Computed values

At the r2SCAN+rVV10 level, ordered AgTe0.5S1.5 (No. 185) shows a formation energy of -0.03 eV per atom.